Simulation summary

Q: What does r2SCAN give for UCoSbH<sub>2</sub> in P6<sub>3</sub>/mmc?
A: The magnetic moment is 0.00 μB per atom.

Q: What does r2SCAN give for tetragonal InFeMn₂N in #123?
A: The magnetic moment is 0.00 μB per atom.

Task: estimate the r2SCAN result for La<sub>4</sub>Sn<sub>2</sub>Bi in I-42d.
Answer: magnetic moment 0.11 μB per atom

Task: estimate the r2SCAN result for Pd<sub>3</sub>NiAu<sub>2</sub> in P4/mmm (collinear AFM, moments changing sign from one (100) plane to the next).
Answer: magnetic moment 0.00 μB per atom

Task: estimate the HSE06 result for Mn4FeRu3Ni4In4 in P-43m.
Answer: magnetic moment 1.38 μB per atom

Task: estimate the r2SCAN result for Hf4C3Sb in P63/mmc.
Answer: magnetic moment 0.00 μB per atom

Q: What does r2SCAN+U give for Cu3Be2B6O14 in P-43m (remark: the magnetic order is undecided)?
A: The magnetic moment is 0.00 μB per atom.

Q: What does HSE06 give for Ta<sub>2</sub>CrSi<sub>2</sub>C<sub>5</sub> in P3m1 (remark: doubtful)?
A: The magnetic moment is 0.03 μB per atom.

Q: What does r2SCAN+rVV10 give for Zr<sub>3</sub>VS<sub>2</sub>Se<sub>6</sub> in P3m1?
A: The magnetic moment is 0.09 μB per atom.

Q: What does r2SCAN give for Fe3CoPt6 in P21/m?
A: The magnetic moment is 1.44 μB per atom.

Q: What does r2SCAN give for the (101) facet of Mn<sub>2</sub>Pd<sub>3</sub> in I4/mmm (thickness t = 9.0 Å) (remark: not the ground state)?
A: The magnetic moment is 1.91 μB per atom.

Task: estimate the r2SCAN result for ordered Hf<sub>0.75</sub>Ti<sub>0.25</sub>Zn<sub>2</sub> in P3m1.
Answer: magnetic moment 0.00 μB per atom

Task: estimate the WC result for L10 NiPt ((100) plane strained biaxially by -1.2%).
Answer: magnetic moment 0.42 μB per atom
Experimentally, unstrained NiPt (disordered, Fm-3m) has a saturation moment per atom of 0.25 μB (disordered, vibrating sample magnetometer).

Q: What does HSE06 give for Ba<sub>2</sub>Co<sub>3</sub>Rh<sub>3</sub>Pb<sub>4</sub> in P6/mmm ((1+1) SL) (remark: doubtful)?
A: The magnetic moment is 0.52 μB per atom.

Q: What does r2SCAN+U give for Li<sub>2</sub>NiO<sub>2</sub> in Cmc2<sub>1</sub>?
A: The magnetic moment is 0.00 μB per atom.

Q: What does LAK give for CsGdZnTe<sub>3</sub> in Cmcm (remark: in its own antiferromagnetic order)?
A: The magnetic moment is 0.00 μB per atom.

Q: What does r2SCAN give for ScHfCu<sub>2</sub> in P4/mmm?
A: The magnetic moment is 0.09 μB per atom.

Task: estimate the r2SCAN+U result for KAg23Ni7AuF48 in P-1 (remark: the magnetic order is undecided).
Answer: magnetic moment 0.06 μB per atom

Q: What does r2SCAN give for HfMnAu<sub>4</sub> in P4/mmm?
A: The magnetic moment is 0.71 μB per atom.

Task: estimate the r2SCAN result for Sc<sub>2</sub>NpO<sub>6</sub> in P4<sub>2</sub>/mnm.
Answer: magnetic moment 0.00 μB per atom

Q: What does r2SCAN+rVV10 give for Cu<sub>2</sub>RuS<sub>3</sub> in Cc?
A: The magnetic moment is 0.00 μB per atom.

Q: What does WC give for Sc<sub>2</sub>CoIn in P4/mmm?
A: The magnetic moment is 0.18 μB per atom.

Task: estimate the r2SCAN result for BaCo<sub>12</sub>B<sub>6</sub> in R-3m.
Answer: magnetic moment 0.54 μB per atom

Q: What does r2SCAN give for ZrVAl in Amm2?
A: The magnetic moment is 0.00 μB per atom.